{"formula": "Nb2Pt3Zn", "sg": "P4/mmm", "xc": "PBEsol+DMFT", "Sommerfeld coefficient [mJ/(mol K²)]": 7.290}
{"formula": "PtNi", "sg": "R-3m, no. 166", "xc": "PBEsol+DMFT", "Sommerfeld coefficient [mJ/(mol K²)]": 24.30, "lab value": "Pt0.5Ni0.5 (alloy, disordered fcc, Fm-3m): Sommerfeld coefficient 12.81 mJ/(mol K²) (polycrystal, disordered, low-temperature specific heat)"}
{"formula": "Ca2Ni3ZnGe4", "sg": "P-4m2, no. 115", "xc": "DFT (r2SCAN)", "distance to the convex hull [meV per atom]": 21, "cohesion energy [eV/atom]": 4.01, "D(E_F) [per eV per atom]": 0.43, "bare electronic specific heat coefficient γ [mJ/(mol K²)]": 10.2, "ρ_calc [g cm⁻³]": 6.11}
{"formula": "ScTi2N2", "sg": "Immm, no. 71", "xc": "PBEsol+DMFT", "Sommerfeld coefficient [mJ/(mol K²)]": 6.940}
{"formula": "ZrMn2Pd8", "sg": "C2/m, no. 12", "xc": "DFT (r2SCAN)", "distance to the convex hull [meV per atom]": 47, "cohesion energy [eV/atom]": 4.61, "D(E_F) [per eV per atom]": 0.42, "bare electronic specific heat coefficient γ [mJ/(mol K²)]": 11.0, "ρ_calc [g cm⁻³]": 10.34}
{"formula": "amorphous Zr19.1Al12.6Hf4.5Y4.5O32.7N26.7", "xc": "r2SCAN+rVV10", "remark": "a learned potential made the glass", "S_vib at T = 300 K [k_B per atom]": 2.13, "zero-point energy [meV per atom]": 74.0}
{"formula": "Sc2SbAs", "sg": "R-3m, no. 166", "xc": "DFT-PBEsol", "frequency of the lowest Γ-point optical mode (negative values denote imaginary frequencies) [cm-1]": 140.7, "linear CTE α_avg (300 K) [ppm/°C]": 10.54, "mean Gruneisen parameter ⟨γ⟩ (300 K)": 1.450, "C_p at 300 K [J/(mol K)]": 95.80, "third-law entropy at 298.15 K [J/(mol K)]": 131.20}
{"formula": "Sr2Bi2O2Se3", "sg": "C2/m, no. 12", "xc": "DFT (r2SCAN)", "C_V at 50 K [J/(mol K)]": 92.7, "C_V at 100 K [J/(mol K)]": 152.1, "C_V at 200 K [J/(mol K)]": 193.5, "C_V at 298 K [J/(mol K)]": 207.9, "C_V at 600 K [J/(mol K)]": 219.6, "C_V at 1000 K [J/(mol K)]": 223.2}
{"formula": "filled skutterudite CaRu4P12", "xc": "DFT (r2SCAN)", "distance to the convex hull [meV per atom]": 29, "cohesion energy [eV/atom]": 4.67, "D(E_F) [per eV per atom]": 0.20, "bare electronic specific heat coefficient γ [mJ/(mol K²)]": 8.2, "ρ_calc [g cm⁻³]": 5.18}
{"formula": "amorphous arsenic-antimony-tellurium (7 at.% As, 7 at.% Sb and 86 at.% Te)", "xc": "r2SCAN+rVV10", "remark": "a learned potential made the glass", "S_vib at T = 300 K [k_B per atom]": 6.17, "zero-point energy [meV per atom]": 16.5}
{"formula": "CsCu3Zn2Ti2O10Cl", "sg": "P-3m1, no. 164", "xc": "DFT (r2SCAN)", "distance to the convex hull [meV per atom]": 52, "cohesion energy [eV/atom]": 4.70, "D(E_F) [per eV per atom]": 0.14, "bare electronic specific heat coefficient γ [mJ/(mol K²)]": 6.3, "ρ_calc [g cm⁻³]": 4.19}
{"formula": "Li3Sc3SnGe2", "sg": "P-62m, no. 189", "xc": "DFT (r2SCAN)", "distance to the convex hull [meV per atom]": 0.0, "cohesion energy [eV/atom]": 3.81, "D(E_F) [per eV per atom]": 0.12, "bare electronic specific heat coefficient γ [mJ/(mol K²)]": 2.52, "ρ_calc [g cm⁻³]": 4.24, "formation energy with SOC [eV/atom]": -0.717}
{"formula": "AlSiCN", "sg": "P3m1", "xc": "a learned potential, quasi-harmonic to first order, at constant pressure, without any electrons' part, on a structure that the potential relaxed and DFT didn't", "constant-pressure heat capacity at 300 K from a machine-learning potential [J/(mol K)]": 56.8}
{"formula": "Nb6MnFe", "sg": "I4/mmm", "xc": "DFT (r2SCAN)", "distance to the convex hull [meV per atom]": 73, "cohesion energy [eV/atom]": 5.76, "D(E_F) [per eV per atom]": 0.90, "bare electronic specific heat coefficient γ [mJ/(mol K²)]": 17.04, "ρ_calc [g cm⁻³]": 8.33}
{"formula": "MnPt3Te8", "sg": "R-3m, no. 166", "xc": "r2SCAN+rVV10", "distance to the convex hull [meV per atom]": 42, "cohesion energy [eV/atom]": 3.87, "D(E_F) [per eV per atom]": 0.27, "bare electronic specific heat coefficient γ [mJ/(mol K²)]": 7.4, "ρ_calc [g cm⁻³]": 8.43, "formation energy with SOC [eV/atom]": -0.367}
{"formula": "RuW3CN3", "sg": "P-6m2, no. 187", "xc": "PBEsol+DMFT", "Sommerfeld coefficient [mJ/(mol K²)]": 12.792}
{"formula": "Pd13Al5", "sg": "C2/m, no. 12", "xc": "DFT (r2SCAN)", "distance to the convex hull [meV per atom]": 0.0, "cohesion energy [eV/atom]": 4.67, "D(E_F) [per eV per atom]": 0.24, "bare electronic specific heat coefficient γ [mJ/(mol K²)]": 10.3, "ρ_calc [g cm⁻³]": 9.69}
{"formula": "CsCuBr3", "sg": "P63/mmc", "xc": "PBEsol+DMFT", "Sommerfeld coefficient [mJ/(mol K²)]": 11.690}
{"formula": "CsPa2O6", "sg": "Fd-3m, no. 227", "xc": "DFT (r2SCAN)", "distance to the convex hull [meV per atom]": 123, "cohesion energy [eV/atom]": 6.60, "D(E_F) [per eV per atom]": 0.58, "bare electronic specific heat coefficient γ [mJ/(mol K²)]": 12.24, "ρ_calc [g cm⁻³]": 6.18, "formation energy with SOC [eV/atom]": -3.260}
{"formula": "NaCrSe2", "sg": "R-3m, no. 166", "xc": "DFT (r2SCAN)", "C_V at 50 K [J/(mol K)]": 26.0, "C_V at 100 K [J/(mol K)]": 63.2, "C_V at 200 K [J/(mol K)]": 88.0, "C_V at 298 K [J/(mol K)]": 94.0, "C_V at 600 K [J/(mol K)]": 98.4, "C_V at 1000 K [J/(mol K)]": 99.2}
{"formula": "Ni6Cu5Sn", "sg": "Cmmm, no. 65", "xc": "DFT (r2SCAN)", "distance to the convex hull [meV per atom]": 66, "cohesion energy [eV/atom]": 4.20, "D(E_F) [per eV per atom]": 0.61, "bare electronic specific heat coefficient γ [mJ/(mol K²)]": 17.2, "ρ_calc [g cm⁻³]": 9.45, "formation energy with SOC [eV/atom]": 0.021}
{"formula": "Zn11In3", "sg": "Immm, no. 71", "xc": "DFT (r2SCAN)", "distance to the convex hull [meV per atom]": 96, "cohesion energy [eV/atom]": 1.58, "D(E_F) [per eV per atom]": 0.33, "bare electronic specific heat coefficient γ [mJ/(mol K²)]": 10.9, "ρ_calc [g cm⁻³]": 7.26}
{"formula": "RuPtP", "sg": "F-43m", "case": "+0.5% biaxial strain in the (110) plane", "xc": "PBEsol+DMFT", "Sommerfeld coefficient [mJ/(mol K²)]": 2.601}
{"formula": "Hf3NiO", "sg": "Cmcm, no. 63", "xc": "PBEsol+DMFT", "Sommerfeld coefficient [mJ/(mol K²)]": 9.140}
{"formula": "rocksalt zirconium(IV) carbide (ZrC)", "sg": "Fm-3m, no. 225", "xc": "DFT (r2SCAN)", "linear CTE α_avg (300 K) [ppm/°C]": 5.710, "mean Gruneisen parameter ⟨γ⟩ (300 K)": 1.648, "C_p at 300 K [J/(mol K)]": 38.12, "third-law entropy at 298.15 K [J/(mol K)]": 33.48, "lab value": "linear thermal expansion coefficient 6.66 10⁻⁶/K (273 to 1273 K), heat capacity 38.1 J/(mol K) (301.41 K, zone-refined, 11.20 wt% C), standard entropy 33.3 J/(mol K) (cubic, 298 K)"}
{"formula": "Ca3In2Si4", "sg": "C2/m", "xc": "DFT (r2SCAN)", "distance to the convex hull [meV per atom]": 143, "cohesion energy [eV/atom]": 3.64, "D(E_F) [per eV per atom]": 0.18, "bare electronic specific heat coefficient γ [mJ/(mol K²)]": 3.87, "ρ_calc [g cm⁻³]": 3.65}
{"formula": "Pd2BiTe", "sg": "P-6m2, no. 187", "case": "-2.4% strain applied along the [1-100] axis", "xc": "PBEsol+DMFT", "Sommerfeld coefficient [mJ/(mol K²)]": 4.216}
{"formula": "Ti2VAu", "sg": "Ama2, no. 40", "xc": "DFT (r2SCAN)", "distance to the convex hull [meV per atom]": 0.0, "cohesion energy [eV/atom]": 4.69, "D(E_F) [per eV per atom]": 0.63, "bare electronic specific heat coefficient γ [mJ/(mol K²)]": 5.92, "ρ_calc [g cm⁻³]": 8.96, "formation energy with SOC [eV/atom]": -0.362}
{"formula": "Y2Ni6B", "sg": "R-3m, no. 166", "xc": "DFT (r2SCAN)", "distance to the convex hull [meV per atom]": 79, "cohesion energy [eV/atom]": 5.06, "D(E_F) [per eV per atom]": 0.37, "bare electronic specific heat coefficient γ [mJ/(mol K²)]": 7.83, "ρ_calc [g cm⁻³]": 7.66}
{"formula": "LuO2", "sg": "C2/m, no. 12", "xc": "DFT-PBEsol", "frequency of the lowest Γ-point optical mode (negative values denote imaginary frequencies) [cm-1]": 102.2, "linear CTE α_avg (300 K) [ppm/°C]": 7.095, "mean Gruneisen parameter ⟨γ⟩ (300 K)": 1.329, "C_p at 300 K [J/(mol K)]": 59.46, "third-law entropy at 298.15 K [J/(mol K)]": 62.91}
{"formula": "ScZr2Sn", "sg": "P4/mmm, no. 123", "xc": "DFT (r2SCAN)", "distance to the convex hull [meV per atom]": 72, "cohesion energy [eV/atom]": 5.07, "D(E_F) [per eV per atom]": 1.16, "bare electronic specific heat coefficient γ [mJ/(mol K²)]": 10.92, "ρ_calc [g cm⁻³]": 6.43, "formation energy with SOC [eV/atom]": -0.398}
{"formula": "FeSn-based alloy with site fractions of 6/12 Au on the Fe sublattice and 5/12 Al on the Sn sublattice", "xc": "DFT (r2SCAN)", "remark": "it fails the test of stability", "relative formation volume ΔV_f/V_elements [%]": 2.56, "formation enthalpy [eV/atom]": -0.0541, "energy above competing phases [eV/atom]": 0.1719}